We ran HSE06 on LiGeTaO5 in C2/c and found that its volume of the unit cell is 401.6 Å³ and its number of atoms in the cell is 32.